DFT results

Zr3MnB7 (Cmcm) by r2SCAN + spin-orbit coupling => magnetocrystalline anisotropy K 0.27 MJ/m³, MAE 0.19 meV per magnetic atom, spin part of the magnetisation 0.18 T
Rh2CrIn (Fm-3m) by r2SCAN + spin-orbit coupling => magnetocrystalline anisotropy K 0.64 MJ/m³, MAE 0.24 meV per magnetic atom
V2SnC (R-3m) by r2SCAN + spin-orbit coupling => magnetocrystalline anisotropy K 0.49 MJ/m³, MAE 0.084 meV per magnetic atom
TiAg4 (I4/m) by r2SCAN + spin-orbit coupling => magnetocrystalline anisotropy K 0.068 MJ/m³, MAE 0.036 meV per magnetic atom
Cr2RhIr (I4/mmm) by r2SCAN + spin-orbit coupling => magnetocrystalline anisotropy K -13.4 MJ/m³, MAE -2.3 meV per magnetic atom
CaFeNiAs2 (I-4m2) by r2SCAN + spin-orbit coupling => magnetocrystalline anisotropy K -0.30 MJ/m³, MAE -0.16 meV per magnetic atom
NaCrCl4 (C2/c) by r2SCAN + spin-orbit coupling => magnetocrystalline anisotropy K 0.014 MJ/m³, spin part of the magnetisation 0.25 T
KMnP (P4/nmm) by r2SCAN + spin-orbit coupling => magnetocrystalline anisotropy K 0.33 MJ/m³, MAE 0.14 meV per magnetic atom
LaRh2O6 (P-31m) by r2SCAN + spin-orbit coupling => magnetocrystalline anisotropy K 2.33 MJ/m³, MAE 0.87 meV per magnetic atom
Na3AlF7 (P-1) by r2SCAN + spin-orbit coupling => magnetocrystalline anisotropy K 0.018 MJ/m³, MAE 0.014 meV per magnetic atom, spin part of the magnetisation 0.09 T
MnRh6Ir (P4/mmm) by r2SCAN + spin-orbit coupling => magnetocrystalline anisotropy K 1.06 MJ/m³, MAE 0.73 meV per magnetic atom
MnIrPt6 (C2/m) by r2SCAN + spin-orbit coupling => magnetocrystalline anisotropy K 3.38 MJ/m³, MAE 2.5 meV per magnetic atom